Calculated properties

We ran DFT-r2SCAN on Ba$_{2}$PtGa in P2$_{1}$/m and found that its real part of the dielectric function at 633 nm is -2.2 and its ε$_{2}$ at 633 nm is 14.
We ran DFT-r2SCAN on Ca6MgAl in I4/mmm and found that its real part of the dielectric function at 633 nm is -7.9 and its ε$_{2}$ at 633 nm is 5.0.
When Ce6Mg23P in Fm-3m is calculated with DFT-r2SCAN, the real part of the dielectric function at 633 nm is -8.1 and the ε$_{2}$ at 633 nm is 16.
We ran DFT-r2SCAN on Pd$_{8}$Al$_{2}$Sn in C2/m and found that its real part of the dielectric function at 633 nm is -6.9 and its ε$_{2}$ at 633 nm is 16.
When DyAgGe in P$\bar{6}$2m is calculated with DFT-r2SCAN, the real part of the dielectric function at 633 nm is 8.7 and the ε$_{2}$ at 633 nm is 18.
We ran DFT-r2SCAN on Zr$_{3}$Zn$_{3}$N in Fd$\bar{3}$m and found that its real part of the dielectric function at 633 nm is -0.14 and its ε$_{2}$ at 633 nm is 18.
When Mg$_{4}$ZnSn$_{3}$ in P4/mmm is calculated with DFT-r2SCAN, the real part of the dielectric function at 633 nm is -23 and the ε$_{2}$ at 633 nm is 21.
When Au4Sb in I4/m is calculated with DFT-r2SCAN, the real part of the dielectric function at 633 nm is -17 and the ε$_{2}$ at 633 nm is 24.
We ran DFT-r2SCAN on Ni7Sb3 in C2/m and found that its real part of the dielectric function at 633 nm is -5.5 and its ε$_{2}$ at 633 nm is 18.
When Ti$_{3}$Pd$_{5}$ in Ibam is calculated with DFT-r2SCAN, the real part of the dielectric function at 633 nm is 10 and the ε$_{2}$ at 633 nm is 23.
When Sc$_{10}$Ge$_{6}$C in P$\bar{3}$1m is calculated with DFT-r2SCAN, the real part of the dielectric function at 633 nm is 6.0 and the ε$_{2}$ at 633 nm is 16.
When SrLa$_{2}$Ir$_{9}$ in R$\bar{3}$m is calculated with DFT-r2SCAN, the real part of the dielectric function at 633 nm is -5.9 and the ε$_{2}$ at 633 nm is 32.
We ran DFT-r2SCAN on TiV4Cr in P4/mmm and found that its real part of the dielectric function at 633 nm is 4.1 and its ε$_{2}$ at 633 nm is 23.
When Sc$_{4}$PdIn$_{12}$ in Im$\bar{3}$m is calculated with DFT-r2SCAN, the real part of the dielectric function at 633 nm is -6.7 and the ε$_{2}$ at 633 nm is 28.
We ran DFT-r2SCAN on Y$_{2}$AgAu$_{6}$ in C2/m and found that its real part of the dielectric function at 633 nm is -3.8 and its ε$_{2}$ at 633 nm is 14.
We ran DFT-r2SCAN on LaMgPtAl in Amm2 and found that its real part of the dielectric function at 633 nm is -0.94 and its ε$_{2}$ at 633 nm is 22.
We ran DFT-r2SCAN on Y$_{2}$BiWO$_{8}$ in Cmmm and found that its real part of the dielectric function at 633 nm is 4.7 and its ε$_{2}$ at 633 nm is 1.4.
When Th$_{2}$Rh$_{6}$B in Fm$\bar{3}$m is calculated with DFT-r2SCAN, the real part of the dielectric function at 633 nm is 6.1 and the ε$_{2}$ at 633 nm is 17.
We ran DFT-r2SCAN on Ba4SrMg5 in P4/mmm and found that its real part of the dielectric function at 633 nm is -1.8 and its ε$_{2}$ at 633 nm is 13.
When SrZn$_{2}$Al in Cmcm is calculated with DFT-r2SCAN, the real part of the dielectric function at 633 nm is -1.6 and the ε$_{2}$ at 633 nm is 18.
When Ti$_{5}$Al$_{2}$Sn in I4/mmm is calculated with DFT-r2SCAN, the real part of the dielectric function at 633 nm is -1.4 and the ε$_{2}$ at 633 nm is 17.
When Cu$_{6}$Zn$_{5}$Si in Cmmm is calculated with DFT-r2SCAN, the real part of the dielectric function at 633 nm is -6.7 and the ε$_{2}$ at 633 nm is 13.
We ran DFT-r2SCAN on SrSn$_{8}$ in I4/mmm and found that its real part of the dielectric function at 633 nm is -23 and its ε$_{2}$ at 633 nm is 36.
When Sc2Pt2Zn in Immm is calculated with DFT-r2SCAN, the real part of the dielectric function at 633 nm is 0.41 and the ε$_{2}$ at 633 nm is 13.